crystal; space group; method; remark; result
GaCoLi2; I-4m2, No. 119; r²SCAN; -; conventional cell volume (Z = 2) 104.4 Å³
full-Heusler MnRu2Ge; -; revPBE+D3; -; "conventional cell volume 208.0 Å³; number of formula units Z 4"
Zr2GeTe; R3m; r2SCAN+rVV10; -; "conventional cell volume (hexagonal axes) 269.3 Å³; number of atoms in the cell 12"
CoHf2P; Amm2, No. 38; vdW-DF-cx; -; conventional cell volume (Z = 2) 125.5 Å³
AlKSe2; I-42d, No. 122; PET-OMAD-S+D3(BJ) (machine-learned potential); -; "conventional cell volume 421.5 Å³; number of atoms in the cell 16"
Al2InYO6; Pmc21, No. 26; r²SCAN; -; conventional cell volume (Z = 2) 200.0 Å³
ErOBr; P4/nmm, No. 129; r2SCAN+rVV10; -; "conventional cell volume 117.5 Å³; number of atoms in the cell 6; volume per atom 19.59 Å³"
NiCo2Fe3; P4/mmm, No. 123; SevenNet-l3i5 (machine-learned potential); doubtful: it relaxed to a cell whose proportions differ from the given one's by over 8%; "conventional cell volume (Z = 1) 68.84 Å³; volume per atom 11.47 Å³"
Sm2CN2O2; P-3m1; r²SCAN; -; "conventional cell volume 104.6 Å³; number of atoms in the cell 7"
rutile germanium oxide; -; SOGGA11; -; "conventional cell volume 57.17 Å³; number of atoms in the cell 6; volume per atom 9.529 Å³"
elpasolite (dipotassium sodium aluminum hexafluoride); -; GGA-PBE; -; conventional cell volume (40 atoms) 564.8 Å³
Au2ClBr; Amm2; GGA-PBE; doubtful: it relaxed to a cell whose proportions differ from the given one's by over 8%; "conventional cell volume 190.9 Å³; number of formula units Z 2"